Simulation summary

Q: What does r2SCAN+U+rVV10 give for LiBaVCl6 (P312)?
A: The asymptotic Curie temperature is 0.85 K.

Q: What does r²SCAN give for tetragonal Ga1 Pd5 Y1 (P4/mmm, No. 123)?
A: The stiffness matrix element C11 is 189 GPa, the stiffness matrix element C12 is 117 GPa, the stiffness matrix element C13 is 114 GPa, the stiffness matrix element C33 is 191 GPa, the stiffness matrix element C44 is 53.9 GPa and the stiffness matrix element C66 is 67.0 GPa.

Q: What does r2SCAN with HSE06 band edges give for the Sb_Al defect in monoclinic Al7 B1 N8 (Cm, No. 8) (4b site (0.34, 0.24, 0.17), under growth conditions most favorable to the defect)?
A: The ΔH_f (E_F = E_VBM + E_g/2) is 3.76 eV.

Task: estimate the r2SCAN + SOC result for electrons in rhombohedral F6 In1 Sc1 (R-3, No. 148).
Answer: maximum power factor divided by relaxation time at 300 K with a Seebeck coefficient magnitude of at least 100 μV/K 3.4 ×10¹⁰ W/(m K² s) and maximum power factor divided by relaxation time at 600 K with a Seebeck coefficient magnitude of at least 100 μV/K 22 ×10¹⁰ W/(m K² s)

Q: What does HSE06 + SOC give for NbIrSi (Pnma)?
A: The intrinsic carrier concentration at 300 K is 5.5e+20 per cm³, the intrinsic carrier concentration at 600 K is 6.3e+20 per cm³ and the intrinsic carrier concentration at 900 K is 7.7e+20 per cm³.

Task: estimate the r2SCAN+rVV10 with HSE06 band edges result for cubic SrO(100) covered by hexagonal GaN(10-10).
Answer: valence-band edge of the film above that of the substrate 1.21 eV and conduction-band edge of the film above that of the substrate -0.362 eV

Task: estimate the r²SCAN result for orthorhombic Ag1 Au1 Ba4 O1 (Cmcm, No. 63).
Answer: N_5d(E_F) of Ba in states/(eV·Ba atom) 0.80, N_4d(E_F) of Ag in states/(eV·Ag atom) 0.024, N_5d(E_F) of Au in states/(eV·Au atom) 0.037 and N_2p(E_F) of O in states/(eV·O atom) 0.022

Q: What does HSE give for ullmannite-type PdSbS?
A: The calculated band gap including spin-orbit coupling is 0.00 eV.